Simulation summary

LaRhSi in P4/nmm by BEEF-vdW -> conventional cell volume (Z = 2) 127.9 Å³